We ran r2SCAN+rVV10 on KCaI3 (R-3) and found that its ΔH_f is -2.01 eV atom⁻¹.

We ran DFT (r2SCAN) on BaPt3GeSb (Cmcm) and found that its ΔH_f is -0.70 eV atom⁻¹.

We ran DFT (r2SCAN) on LaHf2Co9 (R-3m) and found that its ΔH_f is -0.10 eV atom⁻¹.

We ran r2SCAN+rVV10 on CH3NH3F (R3m) and found that its ΔH_f is -0.64 eV atom⁻¹.